[VASP (PBEsol with hybrid band edges)] GaAs grown at 1000 °C (anion share 0.4) with Be at a doping level of 10^19.5 cm⁻³: log10 of the compensating charge concentration in cm⁻³ = 16.31, thermodynamic supersaturation = -0.353 eV